formula & symmetry & functional & result \\
\hline
HfTiRuRh & F$\bar{4}$3m, No. 216 & r2SCAN & interband imaginary permittivity ε″ at 0.5 eV 69; interband imaginary permittivity ε″ at 0.75 eV 33; interband imaginary permittivity ε″ at 1 eV 22; interband imaginary permittivity ε″ at 1.25 eV 22; interband imaginary permittivity ε″ at 1.5 eV 22; interband imaginary permittivity ε″ at 2 eV 14 \\
SrSnSi & C2/m, No. 12 & r2SCAN & interband imaginary permittivity ε″ at 0.5 eV 2.1; interband imaginary permittivity ε″ at 0.75 eV 5.2; interband imaginary permittivity ε″ at 1 eV 7.1; interband imaginary permittivity ε″ at 1.25 eV 15; interband imaginary permittivity ε″ at 1.5 eV 16; interband imaginary permittivity ε″ at 2 eV 15 \\
Hf2CoRh & P4/mmm & r2SCAN & interband imaginary permittivity ε″ at 0.5 eV 43; interband imaginary permittivity ε″ at 0.75 eV 30; interband imaginary permittivity ε″ at 1 eV 27; interband imaginary permittivity ε″ at 1.25 eV 27; interband imaginary permittivity ε″ at 1.5 eV 20; interband imaginary permittivity ε″ at 2 eV 14 \\
Heusler ScAu$_2$Al & - & r2SCAN & interband imaginary permittivity ε″ at 3 eV 10; interband imaginary permittivity ε″ at 5 eV 8.3 \\
Zr$_4$ZnO$_2$ & Cmcm, No. 63 & r2SCAN & interband imaginary permittivity ε″ at 3 eV 15; interband imaginary permittivity ε″ at 5 eV 6.8 \\
NiBiAs & Pmn2$_1$, No. 31 & r2SCAN & interband imaginary permittivity ε″ at 3 eV 18; interband imaginary permittivity ε″ at 5 eV 6.8 \\
YCrIn$_5$ & P4/mmm, No. 123 & r2SCAN & interband imaginary permittivity ε″ at 3 eV 13; interband imaginary permittivity ε″ at 5 eV 6.4 \\
YSe$_2$ & P4/nmm, No. 129 & r2SCAN & interband imaginary permittivity ε″ at 3 eV 2.2; interband imaginary permittivity ε″ at 5 eV 13 \\